Q: What does PBEsol+U give for TiNH [F-43m]?
A: The lowest zone-centre optic mode frequency (negative when imaginary) is 261.2 1/cm.

Task: estimate the HISS result for Pd₃V [Pm3̄m, no. 221] (remark: not the ground state; doubtful).
Answer: lowest zone-centre optic mode frequency (negative when imaginary) 136.8 1/cm